DFT results

At the r2SCAN+rVV10 level, C2H6N2O (P212121, No. 19) shows a ΔE(VB1–VB2) of 0.00 eV.
At the r2SCAN+rVV10 level, C10H9ClN4OS (P-1, No. 2) shows a ΔE(VB1–VB2) of 0.00 eV.
According to r2SCAN+rVV10, SrSn2S3 (P21/c, No. 14) has a ΔE(VB1–VB2) of 0.24 eV.
At the r2SCAN+rVV10 level, CuHg2AlSe4 (I-4) shows a ΔE(VB1–VB2) of 0.00 eV.
According to DFT-r2SCAN, KCaNb2O6F (Imma) has a ΔE(VB1–VB2) of 0.00 eV.
According to DFT-r2SCAN, Cs2Cr2O7 (C2/c) has a ΔE(VB1–VB2) of 0.00 eV.
At the DFT-r2SCAN level, CaAg2MgCl6 (R3, No. 146) shows a ΔE(VB1–VB2) of 0.00 eV.
At the r2SCAN+rVV10 level, YAgP2Se6 (P-31c, No. 163) shows a ΔE(VB1–VB2) of 0.00 eV.
According to r2SCAN+rVV10, C6H4N2O10Zn (C2/c, No. 15) has a ΔE(VB1–VB2) of 0.00 eV.
At the DFT-r2SCAN level, NaLiGeF6 (P312) shows a ΔE(VB1–VB2) of 0.00 eV.
At the r2SCAN+rVV10 level, C5H4O2N2 (P21/m, No. 11) shows a ΔE(VB1–VB2) of 0.00 eV.
According to DFT-r2SCAN, AcBiPa2O8 (Pmmm, No. 47) has a ΔE(VB1–VB2) of 0.73 eV.